Calculations on ZrTaN (space group P4/nmm) with PBEsol yield a formation energy from the elements of -1.26 eV per atom.
Calculations on rhodium bismuth sulfide (RhBiS) (space group P2₁3) (at 3 GPa) with HSE06 yield a calculated band gap of 0.95 eV.
Calculations on Na₂PSeS₂ (space group C2/m) with r2SCAN yield a distance to the convex hull of 0.0 meV atom⁻¹, a cohesive energy of 3.29 eV per atom and a mass density of 2.58 g/cm³.
Calculations on Tl₃Na₆SbAs₂O₁₂ (space group I222) with TASK yield a calculated minimum direct band gap of 4.130 eV.
With HSE06 (on a learned potential's structures, which DFT didn't relax again where its forces were small, with any size correction from that potential's own relaxations, and in HSE06's lattice), we obtain for trirutile-type Bi₂MgO₆ an O vacancy migration barrier for 3D diffusion (HSE06) of 1.16 eV.
Calculations on positive charge carriers (holes) in orthorhombic Cd₂SnO₄ with HSE06 with spin–orbit coupling yield a S (300 K, doping 1e+18 cm⁻³) of 729 uV/K, a S (300 K, doping 1e+19 cm⁻³) of 531 uV/K, a S (300 K, doping 1e+20 cm⁻³) of 335 uV/K and a S (300 K, doping 1e+21 cm⁻³) of 150 uV/K.
With r2SCAN with spin–orbit coupling, we obtain for AgGa3As2Se2 (space group P-4m2) (remark: The undoped crystal's own electrons and holes change the coefficient by 10 μV/K or more up to 10¹⁸ per cm³ at 600 K and up to 10¹⁹ at 900 K, and the second set's often at heavier doping and lower temperature too. Those values, of which some even have their sign reversed, hang on the gap, and on giving electrons and holes the same relaxation time. r2SCAN usually makes a gap too narrow. HSE06 gives these bands a gap of 0.87 eV) an intrinsic conductivity per unit relaxation time (σ/τ) at room temperature of 0.00052 ×10¹⁸ per Ω m s, an intrinsic conductivity per unit relaxation time (σ/τ) at T = 600 K of 0.081 ×10¹⁸ per Ω m s and an intrinsic conductivity per unit relaxation time (σ/τ) at T = 900 K of 0.53 ×10¹⁸ per Ω m s.
Calculations on AgSnVO5 (space group C2/c) with r2SCAN with spin–orbit coupling (remark: The undoped crystal's own electrons and holes change the coefficient by 10 μV/K or more up to 10¹⁸ per cm³ at 900 K, and the second set's often at heavier doping and lower temperature too. Those values hang on the gap, and on giving electrons and holes the same relaxation time. r2SCAN usually makes a gap too narrow. HSE06 gives these bands a gap of 2.76 eV; The holes are so heavy that they may hop rather than move in bands, which the calculation assumes) yield a Seebeck coefficient α at 900 K without doping of -772 uV/K.